rev-vdW-DF2 gives NaMgAs (No. 129) a ρ_calc of 2.95 g/cc. HSEsol predicts that BaMg4SnSb2 (No. 123) has a formation energy per atom of -0.6 eV atom⁻¹.